First-principles data

Q: What does r2SCAN give for Ca3C3S (Cm)?
A: The unit-cell volume is 260.4 Å³ and the number of atoms in the cell is 14.

Q: What does r2SCAN give for NbAs (I4_1md)?
A: The unit cell volume is 140.7 Å³ and the number of atoms in the cell is 8.

Task: estimate the vdW-DF2 result for Sn2CuPd (Fm-3m).
Answer: unit-cell volume 350.8 Å³ and number of formula units Z 4

Task: estimate the r2SCAN result for Pu2InF8 (Cm).
Answer: volume of the conventional unit cell (Z = 2) 345.8 Å³